DFT results

Within PBEsol+DMFT, L12 TaRh3 is found to have an electronic specific heat coefficient C_el/T of 5.308 mJ/(mol K²).

tetragonal PtTiGeSi (P4mm, #99) was studied in PBEsol+DMFT, where its electronic specific heat coefficient C_el/T equals 7.540 mJ/(mol K²).

trigonal TaNbInC (P-3m1, #164) was studied in PBEsol+DMFT, where its electronic specific heat coefficient C_el/T equals 4.180 mJ/(mol K²).

TiAuInGa (Pmmm) was studied in PBEsol+DMFT, where its electronic specific heat coefficient C_el/T equals 5.708 mJ/(mol K²).

tetragonal Ba2CuO2Se (P4/mmm, #123) was studied in PBEsol+DMFT, where its electronic specific heat coefficient C_el/T equals 6.396 mJ/(mol K²).

Within PBEsol+DMFT, tetragonal TiVZn4(110) (P4/mmm, #123) (5.8 Å slab) is found to have an electronic specific heat coefficient C_el/T of 16.020 mJ/(mol K²).

TiW3S4Se4 (P3m1) was studied in PBEsol+DMFT, where its electronic specific heat coefficient C_el/T equals 2.15 mJ/(mol K²).

tetragonal CoRh4 (I4/m, #87) was studied in PBEsol+DMFT, where its electronic specific heat coefficient C_el/T equals 33.020 mJ/(mol K²).